{"compound": "TaRhAl2", "space_group": "P4/mmm, tetragonal", "method": "r2SCAN", "minimum Rh–Al interatomic distance [angstrom]": 2.55, "minimum Ta–Al interatomic distance [angstrom]": 2.85}
{"compound": "Ba(OH)Cl·2H2O", "space_group": "P4/nmm", "method": "r2SCAN+rVV10", "minimum O–H interatomic distance [angstrom]": 0.96, "minimum Ba–O interatomic distance [angstrom]": 2.76, "minimum Ba–Cl interatomic distance [angstrom]": 3.17}
{"compound": "YNi3B", "space_group": "Imma", "method": "r2SCAN", "minimum Ni–B interatomic distance [angstrom]": 1.99, "minimum Y–B interatomic distance [angstrom]": 2.88}
{"compound": "AgSn2Se4", "space_group": "Fd-3m, cubic", "method": "r2SCAN+rVV10", "minimum Ag–Se interatomic distance [angstrom]": 2.58, "minimum Sn–Se interatomic distance [angstrom]": 2.78}